yttrium rhodium palladium boride YRh2PdB (P4/mmm, #123)
functional: r²SCAN
mean interband ε2 from 800 to 2500 nm: 20

Sc-Hf-Bi compound Sc3HfBi4 (Cmmm, #65)
functional: r²SCAN+rVV10
mean interband ε2 from 800 to 2500 nm: 12

Zr3SiC (Cmcm, #63)
functional: r²SCAN
mean interband ε2 from 800 to 2500 nm: 20

SrCoPH (P4/nmm, #129)
functional: r²SCAN
mean interband ε2 from 800 to 2500 nm: 6.0

Ba-Zn-Ga-Sn compound Ba2Zn4GaSn3 (P-4m2, #115)
functional: r²SCAN
mean interband ε2 from 800 to 2500 nm: 22

ScCoRu2C (P4/mmm)
functional: r²SCAN
mean interband ε2 from 800 to 2500 nm: 25

yttrium palladium silicide Y2PdSi3 (Fmmm, #69)
functional: r²SCAN
mean interband ε2 from 800 to 2500 nm: 17

ZrGe (zirconium monogermanide) (Cmcm, #63)
functional: r²SCAN
mean interband ε2 from 800 to 2500 nm: 34

Cu-Au-Zn compound Cu3Au8Zn2 (Cmmm, #65)
functional: r²SCAN
mean interband ε2 from 800 to 2500 nm: 40

niobium nickel boride NbNiB2 (Pnma, #62)
functional: r²SCAN
mean interband ε2 from 800 to 2500 nm: 30

neodymium iron silicide NdFe2Si2 (I4/mmm, #139)
functional: r²SCAN
mean interband ε2 from 800 to 2500 nm: 27

vanadium molybdenum boride VMo2B4 (Immm, #71)
functional: r²SCAN
mean interband ε2 from 800 to 2500 nm: 56

RuPt2 (Immm)
functional: r²SCAN
mean interband ε2 from 800 to 2500 nm: 77

sodium indium germanide Na2In3Ge (Cm, #8)
functional: r²SCAN
mean interband ε2 from 800 to 2500 nm: 17

BaZn2SnGe (I4mm)
functional: r²SCAN
mean interband ε2 from 800 to 2500 nm: 20

Y8BiAs3Te4 (R-3m, #166)
functional: r²SCAN+rVV10
mean interband ε2 from 800 to 2500 nm: 6.0

NbNi6Ge (P-6m2)
functional: r²SCAN
mean interband ε2 from 800 to 2500 nm: 42

hafnium aluminum germanide Hf4AlGe (I422, #97)
functional: r²SCAN
mean interband ε2 from 800 to 2500 nm: 29

PdGe2 (Cmce)
functional: r²SCAN
mean interband ε2 from 800 to 2500 nm: 37

LaZn2GaGe (Imm2)
functional: r²SCAN
mean interband ε2 from 800 to 2500 nm: 42

La6CoIn2C (R-3)
functional: r²SCAN
mean interband ε2 from 800 to 2500 nm: 34

lithium praseodymium germanide Li4Pr3Ge4 (Immm, #71)
functional: r²SCAN
mean interband ε2 from 800 to 2500 nm: 16

Ba-Pd-Au compound Ba3Pd8Au (R3m, #160)
functional: r²SCAN
mean interband ε2 from 800 to 2500 nm: 22

Mg-Cu-Au compound MgCuAu4 (C2/m, #12)
functional: r²SCAN
mean interband ε2 from 800 to 2500 nm: 26

Ba-Ir-Ga compound Ba4IrGa3 (Pmm2, #25)
functional: r²SCAN
mean interband ε2 from 800 to 2500 nm: 22

Ca-Au-Zn compound CaAu6Zn4 (P-6m2, #187)
functional: r²SCAN
mean interband ε2 from 800 to 2500 nm: 54

Y6Sb2Te3Se (C2/m, #12)
functional: r²SCAN+rVV10
mean interband ε2 from 800 to 2500 nm: 15

Cr-Mn-Co compound CrMn5Co2 (I4/mmm, #139)
functional: r²SCAN
mean interband ε2 from 800 to 2500 nm: 29

Sc-Rh-Cu-Zn compound ScRhCuZn (I-4m2, #119)
functional: r²SCAN
mean interband ε2 from 800 to 2500 nm: 29

A15 Ti3Pt
functional: r²SCAN
mean interband ε2 from 800 to 2500 nm: 52

Mg-Pd-Cu compound MgPd9Cu2 (P4/mmm, #123)
functional: r²SCAN
mean interband ε2 from 800 to 2500 nm: 41

vanadium iron boride V2FeB2 (P4/mbm, #127)
functional: r²SCAN
mean interband ε2 from 800 to 2500 nm: 42